Computed values

According to r²SCAN's bands fitted to HSE06's (with spin-orbit coupling), AuBr [F-43m, cubic] has a band gap of the bands used, in HSE06 with spin-orbit coupling, negative for an overlap of 0.30 eV.

At the r²SCAN's bands fitted to HSE06's (with spin-orbit coupling) level, Ba$_{4}$O$_{6}$Pd [R-3c, rhombohedral] (temperature: 900, bands: hse06, doping: 19) shows a band gap of the bands used, in HSE06 with spin-orbit coupling, negative for an overlap of 2.89 eV.